Calculated properties

| compound | space group | theory | remark | result |
|---|---|---|---|---|
| KGaPH | P3m1 | HSE06 hybrid DFT | - | cell volume V 80.72 Å³; number of atoms in the cell 4; volume per atom 20.18 Å³ |
| rubidium scandium zinc chloride RbScZnCl6 | P312 | r2SCAN+rVV10 | - | unit cell volume 256.9 Å³; number of atoms in the cell 9 |
| vanadium nickel germanide VNiGe | P21/m | MACE-MPA-0 (machine-learned potential) | - | unit cell volume (Z = 2) 77.43 Å³ |
| Ag | - | DFT (PBEsol) | doubtful | unit cell volume (4 atoms) 66.56 Å³ |
| gamma′-Fe3NiN | - | r2SCAN meta-GGA | - | unit cell volume (Z = 1) 53.40 Å³ |
| zirconium aluminum germanide ZrAl2Ge | I4/mmm | r2SCAN meta-GGA | - | unit cell volume 138.3 Å³; number of atoms in the cell 8 |
| calcium manganese oxide CaMn2O4 | Cmcm | r2SCAN+rVV10 | - | volume of the unit cell (28 atoms) 292.6 Å³; volume per atom 10.45 Å³ |
| LaCu2GeSi | I4mm | HSE06 hybrid DFT | - | cell volume V 176.8 Å³; number of atoms in the cell 10 |